Mn on the In site (Mn_In) in monoclinic ordered In₀.₂₅Al₀.₇₅N (Cm) was studied in r²SCAN with HSE06 band edges, where its zero phonon line (electron capture at charge +1) equals 1.95 eV.

Within r²SCAN with HSE06 band edges, a missing O atom (v_O) in rhombohedral SmOF (R-3m) (remark: further charges may be stable) is found to have a zero phonon line (hole capture at charge +1) of 3.77 eV and a mean phonon energy (hole capture at charge +1) of 38 meV.

Within r²SCAN+rVV10 with HSE06 band edges, interstitial H in PtP2S6 (C2) is found to have a zero phonon line (hole capture at charge 0) of 1.42 eV, a relaxation energy (hole capture at charge 0) of 0.58 eV, an emission peak if radiative (hole capture at charge 0) of 0.84 eV and an emission width at 300 K (hole capture at charge 0) of 0.43 eV.

S on F's site in Na2CaZrSi2O7F2 (P21/c) (site 4e at 0.37 0.13 0.99) was studied in r²SCAN with HSE06 band edges (remark: further charges may be stable), where its zero phonon line (electron capture at charge 0) equals 3.73 eV, its relaxation energy (electron capture at charge 0) equals 1.30 eV, its mean phonon energy (electron capture at charge 0) equals 56 meV, its lower bound on the Huang Rhys factor (electron capture at charge 0) equals 23.4 and its emission peak if radiative (electron capture at charge 0) equals 2.43 eV.